{"compound": "NiCoB2", "space_group": "P21/m", "method": "DFT (PBEsol)", "volume of the unit cell (8 atoms) [Å³]": 61.87, "volume per atom [Å³]": 7.734}
{"compound": "CaTi4Sn3O12", "space_group": "P-1", "method": "DFT (r2SCAN)", "volume of the unit cell [Å³]": 578.0, "number of atoms in the cell": 40, "volume per atom [Å³]": 14.45}